Calculated properties

Within PBEsol+DMFT, the (10$\bar{1}$1) facet of rhombohedral Ni$_{4}$Zn (R$\bar{3}$m, No. 166) (thickness t = 4.3 Å) is found to have a Sommerfeld coefficient γ of 133.45 mJ/(mol K²).